First-principles data

compound, space group, case, method, surface electron affinity [eV]
ordered In₁.₅Al₀.₅O₃, R3̄, "(213̄4)-oriented surface, terminated by In₂O₃ over In₂Al₂O₆, from the bulk band edges", HSE06, 3.67
SrMoAsO6, P312, "(2-1-12) surface, ending in O over O, O and SrMoAs, from the bulk band edges", r²SCAN+U, 4.09
BiAl₂As, I4̄2d, "(110)-oriented surface, terminated by Al over BiAs, from the bulk band edges", HSE06, 3.64